Simulation summary

PBEsol+DMFT run on In1 Ru1 Sn1 (P4/mbm, no. 127) finished: Sommerfeld coefficient = 3.870 mJ/(mol K²)